Calculations on Cu2CdSiS4 [Ama2] with PET-OMat-S (machine-learned potential) yield a unit cell volume (Z = 4) of 657.3 Å³.

With r²SCAN+rVV10, we obtain for NbO2(ClO2) [Pc] a volume of the unit cell of 173.4 Å³ and a number of atoms in the cell of 12.

Calculations on ZrTaSi [I4/mmm] with PBEsol yield a volume of the unit cell of 212.8 Å³ and a number of atoms in the cell of 12.

Calculations on Nb4N3 [Cmmm] with PET-OMAD-S (machine-learned potential) yield a volume of the conventional unit cell of 162.7 Å³, a number of atoms in the cell of 14 and a volume per atom of 11.62 Å³.

With LDA, we obtain for C54-titanium disilicide a conventional cell volume of 325.7 Å³ and a number of formula units Z of 8.

With PBE, we obtain for Cu2InGaS4 [I-4] a cell volume V of 327.9 Å³ and a number of formula units Z of 2.

Calculations on palladium(II) chloride (PdCl2) [C2/m] with r²SCAN+rVV10 yield a unit cell volume (Z = 2) of 135.8 Å³.

Calculations on TiNiGe half-Heusler with PBEsol yield a cell volume of 174.8 Å³ and a number of atoms in the cell of 12.

Calculations on Ge2Sn [I-4m2] with LDA yield a volume of the conventional unit cell of 305.0 Å³ and a number of formula units Z of 4.

Calculations on xenotime-type dysprosium arsenate with r2SCAN yield a unit cell volume of 313.0 Å³ and a number of atoms in the cell of 24.

With r2SCAN, we obtain for Zr3AlS [Cmcm] a cell volume V of 403.4 Å³ and a number of atoms in the cell of 20.

With PBE, we obtain for NaWO2 [R-3m] a conventional cell volume (hexagonal axes, 12 atoms) of 126.7 Å³.

With PET-OMat-S (machine-learned potential), we obtain for Li3TaS4 [P-43m] a conventional cell volume (8 atoms) of 226.2 Å³ and a volume per atom of 28.27 Å³.

With r2SCAN, we obtain for Pd7InSi2 [I4/mmm] a volume of the unit cell of 310.8 Å³, a number of atoms in the cell of 20 and a volume per atom of 15.54 Å³.

With PET-OMAD-S (machine-learned potential), we obtain for RbNaSc2S4 [P-6m2] a cell volume of 173.0 Å³ and a number of formula units Z of 1.

Calculations on ordered Hg0.6Zn0.4Te [I-4m2] with PBEsol yield a volume of the conventional unit cell of 634.9 Å³, a number of atoms in the cell of 20 and a volume per atom of 31.75 Å³.

Calculations on Pd6PtGe4 [P3m1] with PET-OMat-S (machine-learned potential) yield a unit-cell volume (11 atoms) of 183.9 Å³.

Calculations on CaSn2Br6 [R-3m] with rVV10 yield a unit cell volume (hexagonal axes, Z = 3) of 907.0 Å³.

Calculations on Mg2NiReO6 [R3] with r²SCAN+U+rVV10 yield a unit cell volume (hexagonal axes, 30 atoms) of 307.8 Å³.

Calculations on BaAgZn2 [R3m] with PBEsol yield a unit cell volume (hexagonal axes) of 296.3 Å³, a number of formula units Z of 3 and a volume per atom of 24.69 Å³.

Calculations on zinc hydroxyfluoride (Zn(OH)F) [Pnma] with r2SCAN yield a cell volume (Z = 4) of 149.3 Å³.

With r²SCAN+rVV10, we obtain for LiC3I [P-1] a conventional cell volume (20 atoms) of 341.6 Å³.

Calculations on CdZnO2 [P3m1] with BLYP yield a volume of the conventional unit cell of 59.36 Å³ and a number of formula units Z of 1.

Calculations on Sr3CoN3 [P63/m] with r2SCAN yield a unit cell volume (Z = 2) of 265.3 Å³.

Calculations on cinnabar-type cadmium telluride [P3_121] with bond-order (force field) yield a unit cell volume of 181.8 Å³, a number of atoms in the cell of 6 and a volume per atom of 30.30 Å³.

With r2SCAN, we obtain for Ta2O3(SO3)2 [P2_1/c] a unit cell volume (52 atoms) of 728.5 Å³.

With PBEsol, we obtain for CsLiSe [P4/nmm] a unit-cell volume (6 atoms) of 168.9 Å³.

With rev-vdW-DF2, we obtain for SnO [Pmn21] a cell volume of 76.16 Å³ and a number of formula units Z of 2.

With PBEsol, we obtain for NbTiN2 [P-3m1] a volume of the unit cell of 40.53 Å³ and a number of atoms in the cell of 4.

With PBEsol, we obtain for MnTeS2 [R-3m] a cell volume (hexagonal axes, 12 atoms) of 228.5 Å³.

Calculations on Gd3Ag2Al7 [R-3m] with r2SCAN yield a unit-cell volume (hexagonal axes) of 705.2 Å³ and a number of formula units Z of 3.

Calculations on chalcopyrite zinc tin arsenide with r²SCAN+rVV10 yield a volume of the unit cell (16 atoms) of 399.4 Å³.